Simulation summary

IrRuSr₂Si₂ in P-4m2 by r2SCAN meta-GGA => local magnetic moment on Sr 0.05 μ_B
Mg₃P₂ in Ia-3, Sc substitutional on Mg by r2SCAN with HSE06 band edges (remark: further charges may be stable) => charge-state transition level (+/0) referenced to the VBM 2.05 eV, donor ionization energy (+/0) 0.19 eV
Sr3Ga2N4 in Pnna by r2SCAN meta-GGA => maximum phonon frequency 647 cm⁻¹, maximum longitudinal phonon frequency at the Gamma point 647 cm⁻¹, average phonon frequency 283 cm⁻¹, Debye characteristic temperature from the first moment of the phonon spectrum 543 K, largest phonon DOS gap 18 cm⁻¹, phonon zero-point energy EZP 52.6 meV atom⁻¹
rhombohedral ErOF, electrons by r2SCAN + spin-orbit coupling => highest power factor normalised by the relaxation time at 300 K 19 ×10¹⁰ W/(m K² s), highest power factor normalised by the relaxation time at 600 K 36 ×10¹⁰ W/(m K² s), highest power factor normalised by the relaxation time at 900 K 50 ×10¹⁰ W/(m K² s)